First-principles data

compound	space group	method	result
monoclinic niobium(IV) telluride	-	DFT-r2SCAN	volume of the unit cell (Z = 6) 498.8 Å³; volume per atom 27.71 Å³
ZrTiGe	I4/mmm, no. 139	PET-OMat-S (machine-learned potential)	conventional cell volume 217.9 Å³; number of atoms in the cell 12
Pb2Zn2Se3Te	P3m1, no. 156	DFT-PBEsol	cell volume V 239.7 Å³; number of formula units Z 1
Ta4Ru5	I4/mmm, no. 139	DFT-r2SCAN	unit-cell volume (Z = 2) 280.3 Å³